DFT results

- Sr3MoSe6 (P21/c): DFT (r2SCAN) conventional cell volume 568.6 Å³, number of atoms in the cell 20
- SnGeSb2Te5 (Cm): DFT (PBE) cell volume V (Z = 2) 602.6 Å³
- O₆SnSr₂Ti (Fm-3m): SevenNet-0 (machine-learned potential) cell volume (Z = 4) 523.2 Å³
- AuCrZr₂ (Fm-3m): HSE12s (remark: doubtful: a missing or small moment may come from starting with too little spin, or none) volume of the unit cell (16 atoms) 293.7 Å³, volume per atom 18.35 Å³
- InGaS2 (I4/mcm): r2SCAN+rVV10 unit cell volume 359.2 Å³, number of atoms in the cell 16, volume per atom 22.45 Å³
- Rb3Pt4Tl3 (Cmmm): DFT (r2SCAN) unit cell volume 593.2 Å³, number of formula units Z 2, volume per atom 29.66 Å³
- BiCuNb₂O₆ (Pmm2): DFT (PBEsol) unit cell volume (Z = 1) 119.3 Å³
- CaNO₂Ta (P2₁2₁2₁): r2SCAN+rVV10 cell volume V 243.2 Å³, number of atoms in the cell 20
- AgOTeY (P3m1): MACE-MPA-0 (machine-learned potential) (remark: doubtful: it relaxed to a cell whose proportions differ from the given one's by over 8%) unit cell volume 93.93 Å³, number of formula units Z 1
- SrScCuTe3 (Cmcm): DFT (r2SCAN) conventional cell volume (Z = 4) 675.2 Å³
- CoHgS₂ (P6₃/mmc): MACE-MPA-0 (machine-learned potential) (remark: doubtful: it relaxed to a cell whose proportions differ from the given one's by over 8%) cell volume (Z = 2) 160.2 Å³, volume per atom 20.03 Å³
- H₆KLiNaRh (F-43m): DFT (r2SCAN) conventional cell volume (Z = 4) 426.1 Å³
- Pb₂STe (Pmm2): DFT (PBEsol) volume of the unit cell 121.6 Å³, number of formula units Z 1
- AlPS₄ (I-4): DFT (PBEsol) cell volume 262.6 Å³, number of atoms in the cell 12
- BaZn₅ (P6/mmm): DFT (r2SCAN) cell volume V 118.2 Å³, number of formula units Z 1
- CdHgS₄Zn₂ (P3m1): Stillinger-Weber (force field) cell volume 177.9 Å³, number of formula units Z 1, volume per atom 22.24 Å³
- Ti2WAl3 (R-3m): hybrid DFT (HSE06) cell volume (hexagonal axes) 289.4 Å³, number of formula units Z 3
- BaBr₆Cs₃Rb₂ (C2/m): r2SCAN+rVV10 cell volume V 1028 Å³, number of atoms in the cell 24
- CuF₄Na₂ (P2₁/c): DFT (PBEsol) unit cell volume (14 atoms) 171.1 Å³
- Cu8Ga (I4/mmm): DFT-LDA conventional cell volume (Z = 2) 201.2 Å³
- Ba₂BiO₆Rh (Fm-3m): DFT (r2SCAN) volume of the unit cell (40 atoms) 603.2 Å³
- ordered Ta₀.₇₅Nb₀.₂₅Ir₂ (P3m1): DFT (PBEsol) unit cell volume (12 atoms) 188.1 Å³, volume per atom 15.68 Å³
- double perovskite Ca₂MgO₆W: DFT (r2SCAN) unit cell volume (Z = 2) 231.2 Å³
- W3Se2Br12 (P-1): r2SCAN+rVV10 volume of the conventional unit cell (17 atoms) 478.7 Å³